r2SCAN meta-GGA predicts that CrTa3 (Immm) has a unit-cell volume (Z = 2) of 131.4 Å³.
GGA-PBE predicts that CoTa5Ge2 (I4/mcm) has a unit-cell volume of 521.9 Å³, a number of formula units Z of 4 and a volume per atom of 16.31 Å³.
GGA-PBEsol gives ZnCdSSe (Pmm2) a unit-cell volume of 93.43 Å³ and a number of formula units Z of 1.
r2SCAN meta-GGA predicts that CdEuLi2 (Fm-3m) has a unit-cell volume (Z = 4) of 378.4 Å³.
r2SCAN meta-GGA gives DyHS (P-6m2) a unit-cell volume (Z = 1) of 45.15 Å³.
HISS gives Al3Au3Se5S (Cm) a unit-cell volume of 529.3 Å³, a number of formula units Z of 2 and a volume per atom of 22.05 Å³.
PET-OMAD-S (machine-learned potential) gives PdCaO3 (P6_3mc) a unit-cell volume (10 atoms) of 131.8 Å³ and a volume per atom of 13.18 Å³.
GGA-PBEsol gives InAg2Mg (Fm-3m) a unit-cell volume (16 atoms) of 292.8 Å³.
GGA-PBEsol predicts that Fe2PbS4 (I4/m) has a unit-cell volume of 270.2 Å³, a number of atoms in the cell of 14 and a volume per atom of 19.30 Å³.
BEEF-vdW gives Ga4InHgTe8 (P-42m) a unit-cell volume of 487.7 Å³ and a number of atoms in the cell of 14.
r2SCAN meta-GGA gives AgMgLa2 (Fm-3m) a unit-cell volume (16 atoms) of 474.6 Å³ and a volume per atom of 29.66 Å³.
r2SCAN meta-GGA predicts that Zr15Bi16AgO56 (P1) has a unit-cell volume of 1305 Å³ and a number of atoms in the cell of 88.
rVV10 gives V2HfSnS8 (P2/m) a unit-cell volume of 247.6 Å³, a number of formula units Z of 1 and a volume per atom of 20.63 Å³.
r2SCAN meta-GGA predicts that Ti3B2O (C2/m) has a unit-cell volume of 258.7 Å³, a number of formula units Z of 4 and a volume per atom of 10.78 Å³.
HSE06 hybrid DFT gives NaRa2O6Br (Fm-3m) a unit-cell volume of 580.5 Å³ and a number of atoms in the cell of 40.
rev-vdW-DF2 predicts that Bi3Te4 (P-3m1) has a unit-cell volume of 1464 Å³ and a number of formula units Z of 6.
DFT-LDA predicts that GaIrFeHf (F-43m) has a unit-cell volume (Z = 4) of 223.8 Å³.
HISS predicts that InGeGaTe3 (Fmm2) has a unit-cell volume (Z = 4) of 667.9 Å³.
GGA-PBEsol gives RbSbTe2 (R3m) a unit-cell volume (hexagonal axes, Z = 3) of 436.4 Å³.
vdW-DF3-opt1 predicts that Al2CuPt3 (P4/mmm) has a unit-cell volume of 83.91 Å³ and a number of formula units Z of 1.
HSE06 hybrid DFT gives In2YCsBr6 (R3) a unit-cell volume (hexagonal axes, Z = 3) of 1280 Å³.
HSE06 hybrid DFT predicts that magnesium indium telluride (MgIn2Te4) (Ama2) has a unit-cell volume (28 atoms) of 1011 Å³.
GGA-PBEsol gives Zr2AlLiO6 (Pmm2) a unit-cell volume of 127.7 Å³ and a number of atoms in the cell of 10.
r2SCAN meta-GGA predicts that chalcopyrite copper aluminum disulfide (I-42d) has a unit-cell volume of 293.9 Å³, a number of atoms in the cell of 16 and a volume per atom of 18.37 Å³.